DFT results

compound	symmetry	method	result
cubic W3Co	Pm-3n, cubic	hybrid DFT (HSE06)	unit cell volume (Z = 2) 118.6 Å³
Co12Pt17	I-43m	DFT (r2SCAN)	unit cell volume 796.3 Å³; number of atoms in the cell 58; volume per atom 13.73 Å³
rhombohedral zirconium(IV) selenide	R-3m, rhombohedral	rev-vdW-DF2	unit cell volume (hexagonal axes, Z = 3) 234.1 Å³; volume per atom 26.01 Å³
CuAlSi2As4	P-42c	DFT (r2SCAN)	unit cell volume (Z = 2) 337.1 Å³
tetragonal Ba2ZrHfO6	P4/mmm, tetragonal	DFT-PBE	unit cell volume 149.9 Å³; number of formula units Z 1
cubic Ni6BBi2	Fm-3m, cubic	TM	unit cell volume 460.1 Å³; number of formula units Z 4
tetragonal Hf2Au	I4/mmm, tetragonal	DFT-PBEsol	unit cell volume (6 atoms) 119.0 Å³
Ca2AuSn	P4/mmm	PET-OMAD-S (machine-learned potential)	unit cell volume (4 atoms) 99.23 Å³
orthorhombic FeCo5Al3Si3	Imm2, orthorhombic	MACE-MPA-0 (machine-learned potential)	unit cell volume (Z = 2) 259.4 Å³
hexagonal Ca3PtAl3Sn2	P-62m, hexagonal	WC	unit cell volume (Z = 1) 199.0 Å³; volume per atom 22.11 Å³
tetragonal RbMgSb	P4/nmm, tetragonal	DFT-PBEsol	unit cell volume (6 atoms) 199.7 Å³; volume per atom 33.29 Å³
orthorhombic ordered NiGe0.5Si0.5	Pmn21, orthorhombic	DFT-PBE	unit cell volume (8 atoms) 103.8 Å³; volume per atom 12.97 Å³
trigonal BaPtTeS6	P312, trigonal	MS0	unit cell volume 239.3 Å³; number of formula units Z 1; volume per atom 26.59 Å³
monoclinic BaSnS2	P21/c, monoclinic	optB88-vdW	unit cell volume 470.1 Å³; number of formula units Z 4; volume per atom 29.38 Å³
Hg2Be3S4Se	R3m	DFT-PBEsol	unit cell volume (hexagonal axes) 560.9 Å³; number of formula units Z 3
trigonal NaTa3N4	P-3m1, trigonal	r2SCAN+rVV10	unit cell volume 88.72 Å³; number of atoms in the cell 8